Mn2FeCo in I4/mmm, (100) surface, 3.4 Å film
functional: HSE06
magnetic moment per atom: 3.28 Bohr magnetons per atom

AgBi2InS5 in Cmc21, Bi on Ag's site
functional: r2SCAN with HSE06 band edges
no-phonon line energy for hole trapping by the defect in charge state -4: 1.23 eV
E_rel (h⁺ capture at q = -4): 0.26 eV
average vibrational quantum for hole capture by a center of charge -4: 19 meV
lower bound on the HR factor for hole capture at charge -4: 13.6
classical nonradiative hole-trapping barrier (defect charge -4 before capture): 0.93 eV
PL peak position for radiative hole capture by the -4 charge state: 0.98 eV

Ba2HoTaO6 in I4/m
functional: r²SCAN
mean Ba Bader volume: 22.7 Å³
mean Ho Bader volume: 12.5 Å³
mean Ta Bader volume: 8.9 Å³
mean O Bader volume: 13.8 Å³

Ti6ZrGe4(0001) slab in #166, 7.0 Å thick film
functional: PET-OMat-S (machine-learned potential)
γ_surf: 1.68 J m⁻²

TiH2(112) [I4/mmm]/TiN(100) [Fm-3m] interface
functional: r2SCAN+rVV10
work of separation: 2.62 J m⁻²
minimum interfacial distance: 2.05 Å
ΔΦ (TiH2 relative to TiN): 0.42 eV

SrH2 in #194
functional: r²SCAN
Sr-site V_zz: 8.76 ×10²¹ V/m²
strontium electric field gradient (EFG) asymmetry parameter: 0.00
magnitude of the Sr quadrupole coupling constant: 64.6 MHz
highest zero-field quadrupole resonance frequency of the Sr nuclei: 10.8 MHz

Pt3Pa in #194
functional: r²SCAN
heat of formation: -1.09 eV/atom

BiTi3 in #63
functional: r²SCAN
heat of formation: -0.15 eV/atom